Calculated properties

1. Sn3Cu2, film with its surfaces parallel to the (0001) planes, thickness of about 13 Å, with substitution of the outermost Sn by In: PBEsol (remark: doubtful) N(E) within ~0.2 eV of EF 0.428 states/eV per atom
2. SrGa2 [I41/amd]: LDA N(E) within ~0.2 eV of EF 0.603 states/eV per atom